{"compound": "CsPdBr3", "space_group": "Ibam", "method": "r²SCAN+rVV10", "unit-cell volume [Å³]": 1361, "number of atoms in the cell": 40}